Computed values

When SrLa2O3(O2) (P6_3/mmc) is calculated with DFT (r2SCAN), the theoretical energy gap is 3.7 eV.
When CsCH3 (P6_3mc) (start: HSE06) is calculated with derived from G0W0 from HSE06, the G₀W₀ quasiparticle gap opening relative to HSE06 is 1.57 eV.
We ran an optimally tuned hybrid (PBE-based) on barium indium tantalate (Fm-3m) and found that its tuned short-range Hartree–Fock exchange fraction is 23.6 % and its spread of the Wannier function used for tuning is 1.62 Å².
We ran PBE+rVV10L on a (100)-oriented surface of CdZn2S3 (I-4m2) (5.9 Å thick film) and found that its conduction band minimum below the vacuum level is 4.0 eV.
When GeSi2 (C2/m) ([100] axis strained uniaxially by +1.5%) is calculated with DFT (LDA), the theoretical minimum vertical band gap is 0.319 eV.
Measurements on Ca (Fm-3m) at ambient pressure find a bulk modulus of 17.2 GPa. When fcc calcium (3 GPa) is calculated with DFT-PBEsol, the bulk modulus K is 26 GPa.
We ran r2SCAN+rVV10 on NaCl-type erbium antimonide and found that its calculated density is 8.41 g cm⁻³, its ΔE vs. competing phases is -300 meV/atom and its total density of states (TDOS) at E_F is 0.11 per eV per atom.
We ran DFT-PBEsol on Be4TeSe3 (P-43m) and found that its orientation-averaged phonon thermal conductivity at 300 K is 52.48 W/(m·K) and its average lattice thermal conductivity of the isotopically pure crystal at 300 K is 83.69 W/(m·K).
When Li2NiFeO4 (I-4m2) is calculated with DFT (r2SCAN), the E_form is -1.7 eV atom⁻¹.
We ran DFT (r2SCAN) on Ba2PdAu (Fm-3m) and found that its net magnetization is 0.0 Bohr magnetons per atom.
When ZrTiGa (P6_3/mmc) is calculated with DFT-PBE, the average volume per atom is 18 A^3/atom.
We ran an optimally tuned hybrid on SiBPO6 (P2_12_12_1) and found that its theoretical energy gap is 11.0 eV.
We ran DFT-PBEsol on TiGeSb (P4/nmm) and found that its resistivity anisotropy ρ_max/ρ_min is 3.78, its electron-phonon resistivity at 300 K along the direction of highest conductivity is 16.03 μΩ·cm, its ρ(300 K) for 8 nm × 8 nm wire is 34.3 μΩ·cm, its Drude scattering time τ at 300 K is 14.3 fs, its Drude plasma frequency ω_p from PBEsol is 4.01 eV and its Ziman resistivity ρ_e-ph at T = 77 K is 2.65 μΩ·cm.
When alpha-magnesium sulfate is calculated with DD-r2SCANH, the theoretical energy gap is 10.5 eV.
We ran DFT-PBE on InAlTe3 (P6_3/mmc) (2 GPa) and found that its average volume per atom is 31 A^3/atom.
We ran PBE+D3(BJ) on a two-dimensional structure of HfTiS2Se2 (Pm) (1 layer thick) and found that its cleavage energy E_cl is 0.5 J/m^2.